Simulation summary

Within r2SCAN, cementite-type Pd3P is found to have a unit cell volume of 234.4 Å³ and a number of atoms in the cell of 16.
LuAgTe2 in I4/mcm was studied in SevenNet-0 (machine-learned potential), where its unit cell volume equals 411.5 Å³, its number of formula units Z equals 4 and its volume per atom equals 25.72 Å³.
tetragonal FeCo3Al2 in P4/mmm, tetragonal was studied in r2SCAN, where its unit cell volume equals 68.52 Å³ and its number of formula units Z equals 1.
Within PBEsol, orthorhombic Sn2SbNbO6 in Pmm2, orthorhombic is found to have a unit cell volume (10 atoms) of 148.9 Å³.